Simulation summary

With r²SCAN+rVV10, we obtain for La5Y3P8 in No. 166 an EFG V_zz (Y) of 0.30 ×10²¹ V/m² and an asymmetry parameter of the electric field gradient at Y of 0.08.
With r²SCAN, we obtain for Li3Sr2US6 in No. 12 a Li–S nearest-neighbor distance of 2.50 angstrom, a U–S nearest-neighbor distance of 2.64 angstrom and a Sr–S nearest-neighbor distance of 2.96 angstrom.